Simulation summary

Within HSE06 hybrid DFT, CaY2Au2AgIn3 (Imm2) (remark: doubtful: it includes the strain energy of another functional's geometry) is found to have an energy of formation of -0.70 eV per atom.
Within DFT (PBEsol), PtCuPSe2 (Cmc21) is found to have an energy of formation of -0.40 eV per atom.
Within r2SCAN meta-GGA, NbCo2BaN3 (I4/mmm, no. 139) is found to have an energy of formation of -0.65 eV per atom.
RaBeCl4 (Pnna) was studied in r2SCAN+rVV10, where its energy of formation equals -2.35 eV per atom.
Sr(OH)Cl·2H2O (P4/nmm, no. 129) was studied in r2SCAN+rVV10, where its energy of formation equals -1.61 eV per atom.
Ce2SrN3 (P6_3/mmc, no. 194) was studied in r2SCAN meta-GGA, where its energy of formation equals -1.49 eV per atom.
Ba3Si6O12N2 (P-3, no. 147) was studied in HSE06 hybrid DFT, where its energy of formation equals -2.80 eV per atom.
Within r2SCAN+rVV10, SnHf2O5 (Pca2_1, no. 29) is found to have an energy of formation of -3.24 eV per atom.